First-principles data

[r2SCAN] Al2MgRh2 (#127) (remark: metallic, and in good metals electrons carry most of the heat): Pugh ratio (K/G) = 2.51, longitudinal acoustic velocity = 6.07 km s⁻¹, transverse acoustic velocity = 3.09 km s⁻¹, mean acoustic wave velocity = 3.47 km s⁻¹, characteristic Debye temperature Θ = 421 K, lower limit of lattice thermal conductivity = 1.1 W/(m·K)
[r2SCAN] SrNiGa3 (I4mm): magnetic moment per atom = 0.00 μ_B/atom
[r²SCAN+U+rVV10] Cl9Cr2Cs3Li (#12): V/N = 25.1 Å³/atom
[r2SCAN] CoLaP2Pd (#129): C11 = 233 GPa, C12 = 93.2 GPa, C13 = 102 GPa, C33 = 249 GPa, C44 = 90.9 GPa, C66 = 60.7 GPa
[r2SCAN] Pd3Rh (#221) (remark: without LO-TO splitting): highest Γ-point phonon frequency = 226 cm-1
[HSE06] ordered Na0.75Li0.25Cl (#44): v_L (polycrystal) = 4.055 km s⁻¹, transverse acoustic velocity v_T in polycrystalline form = 1.862 km s⁻¹, θ_D from elastic constants = 212.1 K
[r²SCAN+rVV10] Cu2HgSe4Sn (#31), recoil-free γ-ray resonance absorption by tin-119: Sn isomer shift relative to CaSnO3 or SnO2 = 1.88 mm/s, nuclear quadrupole splitting of Sn = -0.10 mm/s, main component V_zz of the EFG tensor at Sn = 1.12 ×10²¹ V/m², EFG asymmetry parameter η at the Sn site = 0.54
[r2SCAN] CaCo3B2 (P6/mmm): unscreened Drude plasma frequency ħω_p = 3.39 eV, lowest bare plasma energy over all polarisations = 3.09 eV, position of the lowest plasmon resonance = 13.60 eV, opaque-surface solar absorptance α_sol = 49 %, visible light transmittance of a 10 nm film = 33 %, spectral width of the indefinite-permittivity range = 0.00 eV
[AFQMC on cohesion (with the RPA's size correction)] ordered InAs0.25P0.75 (#121): E_coh (AFQMC) = 3.33 eV atom⁻¹, proportion of the cohesion energy arising from correlation effects = 49 %
[r2SCAN] Ba2O3Pd (#71): formation energy from the elements = -2.20 eV atom⁻¹
[r²SCAN shifted to the HSE06 gap] B2K3LaO6 (#58): refractive index along the a axis at 589 nm = 1.62, n (E ∥ b, λ = 589 nm) = 1.66, index of refraction along c at a wavelength of 589 nm = 1.66
[HSE06] FePd2Cu (P4/mmm), -1.5% uniaxial strain along [001] (remark: doubtful: the cells may be in different spin or electronic states, so their differences needn't come from the stated change; without LO-TO splitting): highest Γ-point phonon frequency = 236 cm-1
[r²SCAN+rVV10] RhAu2Bi4 (C2/m): density of electronic states at ε_F = 0.48 per eV per atom
[r²SCAN+rVV10] In3Lu2P5 (#10): formation energy from the elements = -0.79 eV atom⁻¹
[r²SCAN with HSE06 band edges] Na3O3Sb (#217), Mg_Na center, in the growth limit that most favours this defect (remark: further charges may be stable): formation energy at the VBM for charge state +1 = -0.89 eV
[r²SCAN+rVV10] ZnSnSbAs (Cc), at 600 K: κ_L = 5.4 W/(m·K), lattice thermal conductivity without isotope scattering = 5.5 W/(m·K), lattice contribution to the thermal conductivity with 100 nm grains = 2.8 W/(m·K), thermal diffusivity α (lattice only) = 3.7 mm²/s, isochoric heat capacity per unit volume = 1.47 MJ/(m³ K), mode-heat-capacity-weighted average anharmonic linewidth as a percentage of frequency = 2.5